DFT results

Crystal; Symmetry; Functional; Remark; σaa/τ at zero doping and T = 300 K [×10¹⁸ per Ω m s]; σaa/τ at zero doping and T = 600 K [×10¹⁸ per Ω m s]; σaa/τ at zero doping and T = 900 K [×10¹⁸ per Ω m s]; Undoped conductivity σ along lattice vector c divided by scattering time τ at 300 K [×10¹⁸ per Ω m s]; Undoped conductivity σ along lattice vector c divided by scattering time τ at 600 K [×10¹⁸ per Ω m s]; Undoped conductivity σ along lattice vector c divided by scattering time τ at 900 K [×10¹⁸ per Ω m s]
rhombohedral AgBiIn₄S₈; R3m, #160; r2SCAN + spin-orbit coupling; The undoped crystal's own electrons and holes change the coefficient by 10 μV/K or more up to 10¹⁸ per cm³ at 300 K, up to 10¹⁹ at 600 K and up to 10²⁰ at 900 K, and the second set's often at heavier doping and lower temperature too. Those values, of which some even have their sign reversed, hang on the gap, and on giving electrons and holes the same relaxation time. r2SCAN usually makes a gap too narrow. HSE06 gives these bands a gap of 0.66 eV; 0.0064; 0.36; 1.5; 0.0079; 0.44; 1.9